La3AuC [P21/m]; r2SCAN; energy above hull: 53 meV/atom; cohesive energy: 5.02 eV/atom; states at Fermi level: 0.88 per eV per atom; unenhanced Sommerfeld coefficient: 10.40 mJ/(mol K²); density: 7.54 g/cm³; formation energy with spin-orbit coupling: -0.456 eV/atom
tetragonal Ni₂FeW [#139]; r2SCAN; energy above hull: 156 meV/atom; cohesive energy: 5.42 eV/atom; states at Fermi level: 0.67 per eV per atom; unenhanced Sommerfeld coefficient: 6.28 mJ/(mol K²); density: 12.41 g/cm³; formation energy with spin-orbit coupling: 0.072 eV/atom
Ba2Pt4Ga3Si [P-4m2]; r2SCAN; energy above hull: 86 meV/atom; cohesive energy: 4.86 eV/atom; states at Fermi level: 0.54 per eV per atom; unenhanced Sommerfeld coefficient: 12.7 mJ/(mol K²); density: 10.38 g/cm³; formation energy with spin-orbit coupling: -0.838 eV/atom
Ni₃Sn₂; r2SCAN; volume change on forming from the elements: -14.3 %; heat of formation: -128.0 kJ/mol; energy above competing phases: -18.5 kJ/mol; Young's modulus: 178 GPa; bulk modulus: 147 GPa; shear modulus: 69 GPa
monoclinic Cu₂Ag₂Pd₃ [#12]; PBEsol+DMFT; electronic heat capacity coefficient γ: 3.773 mJ/(mol K²)
orthorhombic SnAg₂Te₂S [#36]; r²SCAN+rVV10; vibrational entropy (50 K): 66.0 J/(mol K); vibrational entropy (100 K): 132.0 J/(mol K); vibrational entropy (200 K): 220.2 J/(mol K); vibrational entropy (298 K): 277.2 J/(mol K); vibrational entropy (600 K): 379.2 J/(mol K); vibrational entropy (1000 K): 455.4 J/(mol K)
ZnSb2O6 [P42/mnm]; r2SCAN; isochoric heat capacity (50 K): 18.9 J/(mol K); isochoric heat capacity (100 K): 62.1 J/(mol K); isochoric heat capacity (200 K): 126.9 J/(mol K); isochoric heat capacity (298 K): 164.7 J/(mol K); isochoric heat capacity (600 K): 205.2 J/(mol K); isochoric heat capacity (1000 K): 216.9 J/(mol K)
TiPtSi [P63mc]; PBEsol; lowest optical phonon at the zone centre (negative if imaginary): 96.57 cm⁻¹; mean linear thermal expansion coefficient at 300 K: 6.672 10⁻⁶/K; mean Grüneisen parameter at 300 K: 1.348; heat capacity at constant pressure at 300 K: 68.49 J/(mol K); entropy at 298.15 K: 86.31 J/(mol K)
monoclinic C₆H₄Br₂ [#14]; r²SCAN+rVV10; isochoric heat capacity (50 K): 44 J/(mol K); isochoric heat capacity (100 K): 68 J/(mol K); isochoric heat capacity (200 K): 102 J/(mol K); isochoric heat capacity (298 K): 132 J/(mol K); isochoric heat capacity (600 K): 200 J/(mol K); isochoric heat capacity (1000 K): 244 J/(mol K)
orthorhombic BiBaP [#63]; r²SCAN+rVV10; energy above hull: 51 meV/atom; cohesive energy: 3.64 eV/atom; states at Fermi level: 0.41 per eV per atom; unenhanced Sommerfeld coefficient: 2.91 mJ/(mol K²); density: 6.56 g/cm³; formation energy with spin-orbit coupling: -0.875 eV/atom
tetragonal Pt₇YSb₂P₂ [#139]; r2SCAN; energy above hull: 8 meV/atom; cohesive energy: 5.38 eV/atom; states at Fermi level: 0.31 per eV per atom; unenhanced Sommerfeld coefficient: 8.8 mJ/(mol K²); density: 12.8 g/cm³; formation energy with spin-orbit coupling: -0.704 eV/atom
hexagonal Sn₂Ti₆As [#189]; r2SCAN; energy above hull: 0.0 meV/atom; cohesive energy: 4.73 eV/atom; states at Fermi level: 0.55 per eV per atom; unenhanced Sommerfeld coefficient: 11.70 mJ/(mol K²); density: 6.18 g/cm³; formation energy with spin-orbit coupling: -0.569 eV/atom
Sc2SeS [R3m]; PET-OMAD-S (machine-learned potential); entropy at 298.15 K: 110.52 J/(mol K)
tetragonal Zn₂CuMgSe₄ [#121]; PBEsol+DMFT; electronic heat capacity coefficient γ: 9.856 mJ/(mol K²)
cubic RuCoMnSb [#216]; r2SCAN; energy above hull: 43 meV/atom; cohesive energy: 4.38 eV/atom; states at Fermi level: 0.32 per eV per atom; unenhanced Sommerfeld coefficient: 2.96 mJ/(mol K²); density: 9.79 g/cm³; formation energy with spin-orbit coupling: -0.172 eV/atom
CsCl-type CoSi [Pm-3m], -0.5% uniaxial strain along [001]; PBEsol+DMFT; electronic heat capacity coefficient γ: 6.598 mJ/(mol K²) [experiment: unstrained CoSi (P213): Sommerfeld coefficient = 1.3 mJ/(mol K²)]